DFT results

r²SCAN run on KCu3S2 (No. 12) finished: unit cell volume = 426.5 Å³, number of formula units Z = 4
PBE run on Zr2Be (I4/mmm) finished: unit cell volume (Z = 2) = 111.1 Å³, volume per atom = 18.51 Å³